[RPBE] B2 YIr, (110) face, slab: large: RPBE adsorption energy of CO = -2.06 eV